First-principles data

rhombohedral Ag3Br8Pd (No. 166)
functional: r2SCAN+rVV10
total magnetic moment per atom: 0.14 μB per atom

rhombohedral Mg3N3Y (No. 166)
functional: DFT (r2SCAN)
total magnetic moment per atom: 0.00 μB per atom